First-principles data

Formula  Space group  Method  Formation energy [eV per atom]
C10H9O3N2Cl·H2O  #1  r2SCAN+rVV10  -0.35
Nb4GePN2  #187  PET-OMat-S (machine-learned potential)  -0.78
ordered Al0.25Ga0.75P0.75As0.25  #160  PET-OMat-S (machine-learned potential)  -0.43
CuAsSe  #60  r2SCAN meta-GGA  -0.17